[GGA-PBEsol] Cs2SO3 in P-3m1: lowest zone-center optical phonon frequency (negative if imaginary) = 33.50 1/cm, average high-frequency dielectric constant = 2.800, static refractive index n(0) averaged over directions = 1.673, birefringence n_∥ − n_⊥ relative to the optic axis = -0.034
[MACE-MPA-0 (machine-learned potential)] Sc2Co2MnFeGe4 in C222 (remark: not the ground state): lowest zone-center optical phonon frequency (negative if imaginary) = 74.05 1/cm
[GGA-PBEsol] In6P3As2Sb in P3m1: lowest zone-center optical phonon frequency (negative if imaginary) = 25.53 1/cm, lattice thermal conductivity at room temperature, averaged over x, y and z = 10.28 W/m·K, lattice thermal conductivity perpendicular to the c axis at room temperature = 11.81 W/m·K, average lattice thermal conductivity of the isotopically pure crystal at room temperature = 10.30 W/m·K
[Stillinger-Weber (force field)] HgZn4STe4 in R3m, uniaxially strained by +1% along [1-100]: lowest zone-center optical phonon frequency (negative if imaginary) = 30.28 1/cm